| Formula | Symmetry | System | Theory | Result |
|---|---|---|---|---|
| tetragonal Cu2BaSiS4 | I-42m, #121 | - | HSE06 | calculated smallest valence-to-conduction band gap at the same k-point 2.475 eV |
| triclinic Al2Sr2Si2PN5 | P1, #1 | - | PBEsol | calculated smallest valence-to-conduction band gap at the same k-point 2.662 eV |
| Pb6CdSnSe8 | P2/m | -1% uniaxial strain along [100] | BEEF-vdW | calculated smallest valence-to-conduction band gap at the same k-point 0.383 eV |
| cubic perovskite cesium cadmium fluoride | Pm-3m, #221 | - | DD-r2SCANH | calculated smallest valence-to-conduction band gap at the same k-point 9.131 eV; median energy of optical transitions 17.92 eV |